With DFT-r2SCAN, we obtain for PbZn2CdSe2Te2 [Cm, No. 8] (remark: doubtful: the cell and its end members may not have kept one structure) a mixing energy relative to PbCd3Se2Te2 and PbZn3Se2Te2 in the Cm structure of 1.604 meV atom⁻¹.